r²SCAN+rVV10, with independent particles gives Dy4 Hg5 Ni2 [P2/m] a k (film, λ = 365 nm) of 2.22 and a refractive index n of the film at 365 nm of 2.09.

r²SCAN, with independent particles gives Pt2 Si1 Y1 [Pnma] a k (film, λ = 365 nm) of 2.25 and a refractive index n of the film at 365 nm of 2.52.

r²SCAN, with independent particles predicts that Nd6 Tb1 Te8 [Fm3̄m] has a k (film, λ = 365 nm) of 0.97 and a refractive index n of the film at 365 nm of 2.66.

r²SCAN with the gap of HSE06, with independent particles predicts that La1 Pb2 S1 Se4 Sn1 Tl1 [P6₃mc] has a k (film, λ = 365 nm) of 2.82 and a refractive index n of the film at 365 nm of 3.85.

r²SCAN, with independent particles gives Hf1 Sb1 [Cmcm] a k (film, λ = 365 nm) of 2.32 and a refractive index n of the film at 365 nm of 3.09.

r²SCAN with the gap of HSE06, with independent particles gives perovskite calcium zirconium sulfide a k (film, λ = 365 nm) of 1.49 and a refractive index n of the film at 365 nm of 3.60.

r²SCAN+rVV10, with independent particles predicts that HgPd2Te3 [P-3m1] has a k (film, λ = 365 nm) of 2.12 and a refractive index n of the film at 365 nm of 1.43.